First-principles data

Hf2SnGeO8 (Cmmm) by SG4 → volume of the unit cell 278.0 Å³, number of atoms in the cell 24
Ti₂HfO₆ (C2, #5) by DFT-PBEsol → unit cell volume 375.0 Å³, number of atoms in the cell 18
Ni₂ZrSc (P4/mmm, #123) by DFT-r2SCAN → unit cell volume (4 atoms) 64.49 Å³, volume per atom 16.12 Å³
AgYbGe (P6̄2m, #189) by revPBE → volume of the unit cell (Z = 3) 196.2 Å³
Th₂CeO₆ (P3̄m1, #164) by r2SCAN+rVV10 → unit cell volume (9 atoms) 127.2 Å³
PoTe₂ (P3̄m1, #164) by r2SCAN+D4 → unit-cell volume 107.5 Å³, number of formula units Z 1
PdSe2 (Pnnm) by DFT-PBEsol → unit cell volume (6 atoms) 120.6 Å³
HfNiSi3 (Cmmm) by DFT-PBEsol → volume of the unit cell 291.1 Å³, number of formula units Z 4
Ni₄SiTe₇ (P3m1, #156) by DFT-r2SCAN → unit-cell volume (Z = 1) 279.0 Å³
Pt2AgTe3 (P-3m1) by DFT-r2SCAN → volume of the conventional unit cell (12 atoms) 294.7 Å³
Mn₂CrRb₃P₃ (C2/m, #12) by r2SCAN+rVV10 → unit cell volume 863.3 Å³, number of formula units Z 4, volume per atom 23.98 Å³
Zn₄PbSe₅ (I4/mmm, #139) by DFT-PBEsol → unit cell volume (Z = 2) 412.2 Å³
LaPdAl3 (I4mm) by DFT-PBE → volume of the conventional unit cell 206.5 Å³, number of atoms in the cell 10, volume per atom 20.65 Å³
half-Heusler PdGdSb by DFT-PBEsol → volume of the unit cell 281.2 Å³, number of formula units Z 4
In₂TlMn₃Ti₆ (Cmmm, #65) by PET-OMat-S (machine-learned potential) → unit cell volume 394.8 Å³, number of formula units Z 2
GaInPAs (P3m1, #156) by DFT-PBEsol → unit-cell volume 96.06 Å³, number of formula units Z 1